With OFR2, we obtain for tetragonal Cs5CuO2Te in P4/mmm, tetragonal a volume of the conventional unit cell (Z = 1) of 327.8 Å³.